Simulation summary

Compound & Symmetry & Functional & Result \\
\hline
GaAl3 & Cmmm, no. 65 & DFT (PBEsol) & cell volume V (8 atoms) 131.3 Å³; volume per atom 16.41 Å³ \\
HfTaPt4 & Cmmm, no. 65 & hybrid DFT (HSE06) & volume of the conventional unit cell 198.7 Å³; number of atoms in the cell 12; volume per atom 16.56 Å³ \\